r²SCAN with HSE06 band edges run on orthorhombic BiCa2O6V [Cmc21], H interstitial (H_{i}), defect formation energy minimized over growth conditions (remark: further charges may be stable) finished: E_form at the VBM (q = +1) = -1.07 eV, E_form at the VBM (q = -1) = 4.70 eV
HSE06 run on 2H-CuO2Y, biaxially strained by -3% in the (0001) plane finished: calculated E_g (direct) = 4.130 eV, median photon energy hν for optical transitions = 9.156 eV, energy relative to the unstrained structure = 19.61 meV atom⁻¹, mean in-plane stress (negative in compression) = -6.817 GPa
r²SCAN+D3(BJ) run on monoclinic CH7N7O4 [Pc], biaxially strained by +3.6% in the (001) plane (remark: doubtful) finished: harmonic mean of the directional hole effective masses = 5.173 m0
r²SCAN+rVV10 run on FeC2N2SeS [Cm] (remark: not the ground state) finished: volume per atom = 17.3 Å^3/atom
r²SCAN+U run on monoclinic NbO4Ti [C2/m] finished: splitting between the top valence band and the next same-spin band = 0.12 eV
PET-OMat-S (machine-learned potential) run on ZrAu2Al [P63/mmc] (remark: without LO-TO splitting) finished: ω_max(Γ) = 266 cm⁻¹
r²SCAN+rVV10 run on TaC (100) contact to 1L Sb2Te3 finished: work of adhesion W_adh for rigid separation = 0.779 J/m2, monolayer–substrate separation = 2.982 Å, contact work function = 3.622 eV
HSE06 run on monoclinic Al2Ba3Bi4 [C2/c] finished: volume per atom = 38.3 Å^3/atom
r2SCAN run on monoclinic CFe2Nd2Si2 [C2/m] finished: elastic tensor component C44 = 81.5 GPa, elastic tensor component C55 = 47.3 GPa, elastic tensor component C66 = 68.5 GPa, elastic tensor component C15 = 2.6 GPa, elastic tensor component C25 = 0.3 GPa, elastic tensor component C35 = -36.1 GPa
r2SCAN run on Zr3CoZn [Pmc21] finished: volume per atom = 18.9 Å^3/atom
r2SCAN run on hexagonal CoIn3La8 [P63mc] finished: number of electrons in occupied 5d states per La atom = 2.2, lanthanum 5d band centre (filled states only, Fermi level at zero) = -1.45 eV, number of electrons in occupied 4f states per La atom = 0.1, lanthanum 4f band centre (filled states only, Fermi level at zero) = -1.07 eV, number of electrons in occupied 3d states per Co atom = 7.8, cobalt 3d band centre (filled states only, Fermi level at zero) = -1.85 eV
r2SCAN run on orthorhombic magnesium orthovanadate [Cmce], at a temperature of 300 K finished: phonon thermal conductivity (κ_ph) = 9.5 W m⁻¹ K⁻¹, lattice thermal conductivity without isotope scattering = 9.5 W m⁻¹ K⁻¹, lattice thermal conductivity κ_L for 100 nm grains = 6.0 W m⁻¹ K⁻¹, lattice thermal diffusivity = 3.5 mm²/s, C_V/V = 2.69 MJ/(m³ K), heat-capacity-weighted phonon–phonon linewidth in per cent of frequency = 1.4
r2SCAN run on hexagonal Co2In3Sc3Zn [P-6] finished: zz component of the Sc electric-field-gradient tensor in its principal axis system = 1.34 ×10²¹ V/m², electric field gradient asymmetry η at the scandium nucleus = 0.24, Sc quadrupolar coupling constant C_Q (absolute value) = 7.15 MHz, frequency of the uppermost Sc NQR line = 1.52 MHz, zz component of the Zn electric-field-gradient tensor in its principal axis system = 5.06 ×10²¹ V/m², electric field gradient asymmetry η at the zinc nucleus = 0.00
r2SCAN run on orthorhombic MgNb2S4 [Imm2], under 4 GPa finished: calculated band gap = 0.33 eV
r2SCAN run on orthorhombic Pt5Zn3 [Cmmm] finished: elastic tensor component C44 = 105 GPa, elastic tensor component C55 = 86.3 GPa, elastic tensor component C66 = 93.9 GPa
HSE06 run on Cu2Cd0.375Zn0.625GeS4 [Pmn21], random mixed crystal finished: calculated band gap = 1.73 eV
HSE06 run on tetragonal CsFMoO3 [P4bm] finished: calculated band gap = 2.87 eV
r²SCAN shifted to the HSE06 gap run on Ba3CdSb2O9 [P-3m1] finished: refractive index extrapolated to infinite wavelength = 2.03, electronic contribution to the dielectric constant = 4.11, n at 589 nm = 2.13, long-wavelength refractive-index anisotropy = 0.017, double refraction for 589 nm light = 0.003, direct absorption onset at α = 1 μm⁻¹ = 2.58 eV
HSE06 run on monoclinic BaIO6Pd [C2] finished: largest unsigned sphere-projected magnetic moment among palladium sites = 0.57 μ_B, largest unsigned sphere-projected magnetic moment among oxygen sites = 0.12 μ_B
r²SCAN+SOC run on tetragonal Hf3NbRu2Zn2 [I4mm] finished: E_form = -0.40 eV/atom
RPA on RPBE's orbitals, for r²SCAN+rVV10's lowest face run on Ti3AlC [Pm-3m] finished: surface energy γ (RPA) = 2.18 J/m2
r2SCAN run on rhombohedral CN2O2Ti5 [R-3m] finished: reflectivity for light of wavelength 450 nm = 48 %, reflectivity for light of wavelength 550 nm = 69 %, reflectivity for light of wavelength 633 nm = 79 %, reflectivity for light of wavelength 650 nm = 80 %
r2SCAN run on monoclinic N3V4Zn3Zr2 [C2/c] finished: elastic tensor component C44 = 118 GPa, elastic tensor component C55 = 118 GPa, elastic tensor component C66 = 128 GPa, elastic tensor component C15 = -3.9 GPa, elastic tensor component C25 = -1.7 GPa, elastic tensor component C35 = 0.4 GPa
r²SCAN+rVV10 run on monoclinic Na2Zn2(C2O4)3·2H2O [P21/c] finished: zz component of the Na electric-field-gradient tensor in its principal axis system = -0.88 ×10²¹ V/m², electric field gradient asymmetry η at the sodium nucleus = 0.34, Na quadrupolar coupling constant C_Q (absolute value) = 2.22 MHz, frequency of the uppermost Na NQR line = 1.13 MHz, zz component of the Zn electric-field-gradient tensor in its principal axis system = 4.82 ×10²¹ V/m², electric field gradient asymmetry η at the zinc nucleus = 0.27
r2SCAN run on trigonal GaO6TeY [P-31c] finished: E_form = -2.25 eV/atom
r2SCAN run on tetragonal AlMo14W [P4/mmm] finished: volume-normalized absorption cross section of a small nanosphere in water (400–700 nm) = 9.2 μm²/μm³, volume-normalized absorption cross section of a small nanosphere in water (700–1350 nm) = 3.2 μm²/μm³
r²SCAN+rVV10 run on hexagonal CaLaTe2 [P63/mmc] finished: spectral position of the reflectivity minimum = 670 nm, reflectance at the dip = 15 %
PBEsol run on trigonal CaGePt [P31m], neutral Ca antisite on the Pt site (CaPt) (next to 6 Ca and 3 Ge), 27-site supercell finished: density of electronic states g(E) within roughly 0.4 eV on either side of the Fermi level = 0.452 states/eV per atom
r²SCAN+SOC run on pyrite-type platinum diphosphide [Pa-3], conduction-band electrons (remark: The undoped crystal's own electrons and holes change the coefficient by 10 μV/K or more up to 10¹⁸ per cm³ at 900 K, and the second set's often at heavier doping and lower temperature too. Those values hang on the gap, and on giving electrons and holes the same relaxation time. r2SCAN usually makes a gap too narrow. HSE06 gives these bands a gap of 1.69 eV) finished: Seebeck coefficient (1e+18 cm⁻³ doping, 300 K) = -475 μV/K, Seebeck coefficient (1e+19 cm⁻³ doping, 300 K) = -288 μV/K, Seebeck coefficient (1e+20 cm⁻³ doping, 300 K) = -162 μV/K, Seebeck coefficient (1e+21 cm⁻³ doping, 300 K) = -98 μV/K
r2SCAN run on tetragonal Ba2RhZn4 [I4/mmm] finished: bare intraband plasma frequency ħω_p = 2.52 eV, minimum unscreened ħω_p over polarizations = 2.39 eV, ħω of the lowest plasmon = 10.15 eV, total solar absorptance of an opaque surface = 57 %, luminous transmittance of a 10 nm thick film = 48 %, width of the energy range where the principal components of Re ε differ in sign = 0.00 eV
r²SCAN+U run on tetragonal ClFeO4Se [P4/nmm] finished: zz component of the Fe electric-field-gradient tensor in its principal axis system = 6.02 ×10²¹ V/m², electric field gradient asymmetry η at the iron nucleus = 0.00, zz component of the Se electric-field-gradient tensor in its principal axis system = 4.05 ×10²¹ V/m², electric field gradient asymmetry η at the selenium nucleus = 0.00, zz component of the Cl electric-field-gradient tensor in its principal axis system = 17.9 ×10²¹ V/m², electric field gradient asymmetry η at the chlorine nucleus = 0.00
r2SCAN run on trigonal In5PdY3 [P31m], neutral In antisite on the Y site (InY), supercell size: 27 atoms, reference: pure elements finished: defect formation energy = 2.27 eV